Simulation summary

half-Heusler ScPtSb (F-43m) / BEEF-vdW / cell volume 264.1 Å³ / number of formula units Z 4 / volume per atom 22.01 Å³
F₈HgMg₃ (#10) / SevenNet-l3i5 (machine-learned potential) / cell volume 152.6 Å³ / number of formula units Z 1
CdSSeZn (#8) / Stillinger-Weber (force field) / cell volume 380.5 Å³ / number of formula units Z 4
As₂B₂In₃P₃ (#44) / MACE-MPA-0 (machine-learned potential) / cell volume 419.0 Å³ / number of atoms in the cell 20
B4AlN2As3 (R3m) / r2SCAN meta-GGA / cell volume (hexagonal axes, Z = 3) 350.0 Å³
BaCaO₆Sn₂ (#225) / r2SCAN+D3(BJ) / cell volume (40 atoms) 538.2 Å³
Li2Fe11Pd3N4 (Pmmm) / r2SCAN meta-GGA / cell volume 225.0 Å³ / number of atoms in the cell 20 / volume per atom 11.25 Å³
HfS₃SnTe (#6) / DFT-LDA / cell volume 144.8 Å³ / number of atoms in the cell 6 / volume per atom 24.13 Å³
HgRbSb (#194) / r2SCAN+rVV10 / cell volume (6 atoms) 216.4 Å³
Be₂MgO₃ (#36) / r2SCAN meta-GGA / cell volume 196.1 Å³ / number of formula units Z 4
Pb (Im-3m) / DFT (PBEsol) / cell volume (2 atoms) 59.98 Å³
D03 Fe₃Si / HSE06 hybrid DFT / cell volume (16 atoms) 189.6 Å³
GeI₆TlY (#149) / PBE0 / cell volume (9 atoms) 402.0 Å³
CoGeSn (#216) / r2SCAN+rVV10 / cell volume 202.4 Å³ / number of atoms in the cell 12
Ba2ScPaO6 (C2/m) / r2SCAN meta-GGA / cell volume (20 atoms) 312.0 Å³
Sc2O2Se (I4/mmm) / AM05 / cell volume 145.3 Å³ / number of atoms in the cell 10
Pt₄YZn (#216) / r2SCAN meta-GGA / cell volume 422.2 Å³ / number of formula units Z 4
C₂Fe₃Ni₃Zn₂ (#69) / r2SCAN meta-GGA / cell volume (40 atoms) 432.4 Å³
N₄TaTi₃ (#221) / DFT (PBEsol) / cell volume 77.04 Å³ / number of formula units Z 1 / volume per atom 9.630 Å³
ordered SnAs₀.₅P₀.₅ (#160) / r2SCAN+rVV10 / cell volume (hexagonal axes) 378.8 Å³ / number of atoms in the cell 12
C₂InMgTa₄ (#187) / PET-OMat-S (machine-learned potential) / cell volume (8 atoms) 127.4 Å³ / volume per atom 15.93 Å³
GdKO2 (R-3m) / HSE12s / cell volume (hexagonal axes) 233.3 Å³ / number of formula units Z 3
LaPd₂Sn₂ (#12) / r2SCAN meta-GGA / cell volume (Z = 2) 231.2 Å³
Cr₃Rb₃STe₅ (#8) / r2SCAN meta-GGA / cell volume (24 atoms) 710.0 Å³
Ca₂O₈Ti₃ (#166) / r2SCAN meta-GGA / cell volume (hexagonal axes, 39 atoms) 481.6 Å³
Cl₄Li₂Zn (#82) / DFT (PBE) / cell volume 334.9 Å³ / number of formula units Z 2
Hg₃Lu₂O₈Sr₂ (#166) / r2SCAN meta-GGA / cell volume (hexagonal axes, 45 atoms) 784.4 Å³ / volume per atom 17.43 Å³
F₃LiV (#161) / DFT (PBE) / cell volume (hexagonal axes) 339.0 Å³ / number of atoms in the cell 30 / volume per atom 11.30 Å³
Ir₂NbRh (#123) / SevenNet-l3i5 (machine-learned potential) / cell volume (4 atoms) 60.51 Å³ / volume per atom 15.13 Å³
RbAgGaF6 (C2) / DFT (PBEsol) / cell volume (18 atoms) 318.5 Å³
Si3CGe2 (I-4m2) / HSE12s / cell volume (Z = 2) 203.8 Å³
AlCV₂ MAX phase / r2SCAN meta-GGA / cell volume (8 atoms) 94.62 Å³